Simulation summary

Crystal	Space group	Method	Result
monoclinic HfNiPTa	P2₁/m, monoclinic	r2SCAN	field gradient Vzz (Hf) 6.71 ×10²¹ V/m²; field gradient's asymmetry (Hf) 0.74; quadrupole coupling size (Hf) 547 MHz; highest NQR line (Hf) 110 MHz; field gradient Vzz (Ta) -8.01 ×10²¹ V/m²; field gradient's asymmetry (Ta) 0.32
Li3ErSb2	P-3m1	r2SCAN	field gradient Vzz (Sb) 0.40 ×10²¹ V/m²; field gradient's asymmetry (Sb) 0.00; quadrupole coupling size (Sb) 5.31 MHz; highest NQR line (Sb) 1.59 MHz
orthorhombic Ba₂FeN₂Ni₂	Cmce, orthorhombic	r2SCAN	field gradient Vzz (Ni) -5.13 ×10²¹ V/m²; field gradient's asymmetry (Ni) 0.22; quadrupole coupling size (Ni) 20.1 MHz; highest NQR line (Ni) 10.1 MHz; field gradient Vzz (N) 1.82 ×10²¹ V/m²; field gradient's asymmetry (N) 0.17
monoclinic AcO₆PaSr₂	P2₁/c, monoclinic	r2SCAN	field gradient Vzz (Sr) -7.09 ×10²¹ V/m²; field gradient's asymmetry (Sr) 0.61; quadrupole coupling size (Sr) 52.3 MHz; highest NQR line (Sr) 8.45 MHz; field gradient Vzz (Ac) 21.1 ×10²¹ V/m²; field gradient's asymmetry (Ac) 0.79
CuMn2GeS4	I-42m	r2SCAN	field gradient Vzz (Cu) 1.51 ×10²¹ V/m²; field gradient's asymmetry (Cu) 0.00; quadrupole coupling size (Cu) 8.05 MHz; highest NQR line (Cu) 4.03 MHz; field gradient Vzz (Mn) -0.54 ×10²¹ V/m²; field gradient's asymmetry (Mn) 0.00
monoclinic F₆NaTl₂W	C2/m, monoclinic	r2SCAN+U	field gradient Vzz (Na) 0.008 ×10²¹ V/m²; field gradient's asymmetry (Na) 0.91; quadrupole coupling size (Na) 0.019 MHz; highest NQR line (Na) 0.011 MHz; field gradient Vzz (Tl) -0.184 ×10²¹ V/m²; field gradient's asymmetry (Tl) 0.81
tetragonal Ag₃La₄Ni	P4/mmm, tetragonal	r2SCAN	field gradient Vzz (Ni) 0.36 ×10²¹ V/m²; field gradient's asymmetry (Ni) 0.00; quadrupole coupling size (Ni) 1.41 MHz; highest NQR line (Ni) 0.703 MHz
cubic P₆Rh₇Y₄	Im3̄m, cubic	r2SCAN	field gradient Vzz (Y) 12.3 ×10²¹ V/m²; field gradient's asymmetry (Y) 0.00; field gradient Vzz (P) 2.39 ×10²¹ V/m²; field gradient's asymmetry (P) 0.00